Computed values

At the the Bethe-Salpeter equation (on r2SCAN's bands) level, InSnF$_3$ (Cm) shows an exciton singlet–triplet splitting of 966.6 meV, a S$_1$ exciton binding energy (BSE) of 0.570 eV and a first bright exciton energy above S$_1$ of 0.000 meV.